Simulation summary

Li7Ti2Al3 (P4mm, tetragonal) by r2SCAN (remark: the magnetic order is undecided) -> total spin moment 1.73 μB/formula unit
PaTiSe4 (P2/m) by r2SCAN+rVV10 -> total spin moment 1.00 μB/formula unit
Al2Ge2O7 (P-1, triclinic) by r2SCAN -> total spin moment 0.00 μB/formula unit
V3Te4 (P63/m) by r2SCAN+rVV10 -> total spin moment 0.00 μB/formula unit
TaNi6Sn (Pmm2, orthorhombic) by r2SCAN -> total spin moment 0.00 μB/formula unit
La4O4SeS (C2/m, monoclinic) by PBE -> total spin moment 0.00 μB/formula unit
CsOsF6 (R-3m, rhombohedral) by LDA+U (remark: other calculations of this phase find no net moment) -> total spin moment 3.00 μB/formula unit
ZrMnCo3Cu (R3m, rhombohedral) by PBEsol (remark: another spin order may be lower) -> total spin moment 4.68 μB/formula unit
GdOH (R-3m, rhombohedral) by PBEsol (remark: other calculations of this phase find no net moment) -> total spin moment 7.00 μB/formula unit
Ti2TaS3 (P-6m2, hexagonal) by r2SCAN -> total spin moment 0.00 μB/formula unit
EuPd3B (Pm-3m, cubic) by r2SCAN+rVV10 -> total spin moment 0.00 μB/formula unit
Hf2PtAl3 (P63/mmc, hexagonal) by r2SCAN -> total spin moment 0.00 μB/formula unit